SrMgSi (Pnma, orthorhombic), H interstitial defect (H(i)), in the growth limit that most favours this defect by r²SCAN with HSE06 band edges (remark: further charges may be stable) → formation energy at the VBM for charge state +1 0.76 eV, formation energy at the VBM for charge state -1 0.95 eV
SrCa2BiN (P4/mmm, tetragonal), Bi-on-N antisite defect (BiN), in the growth limit that most favours this defect by r²SCAN+rVV10 with HSE06 band edges → formation energy at the VBM for charge state +1 4.42 eV, formation energy at the VBM for charge state 0 4.59 eV
rhombohedral barium titanate (R3m, rhombohedral), Ni substitutional on Ba (NiBa), in the growth limit that most favours this defect by r²SCAN with HSE06 band edges → formation energy at the VBM for charge state +1 0.03 eV, formation energy at the VBM for charge state 0 1.89 eV, formation energy at the VBM for charge state -1 4.93 eV, formation energy at the VBM for charge state -2 9.17 eV
Ag2MgSiTe4 (I-42m, tetragonal), H interstitial defect (H(i)), in the growth limit that most favours this defect by r²SCAN+rVV10 with HSE06 band edges → formation energy at the VBM for charge state +1 1.17 eV, formation energy at the VBM for charge state -1 2.19 eV